hybrid DFT (HSE06) gives RuB (Immm) (remark: doubtful: it includes the strain energy of another functional's geometry) a total energy with respect to the P-6m2 structure of 26.75 meV atom⁻¹.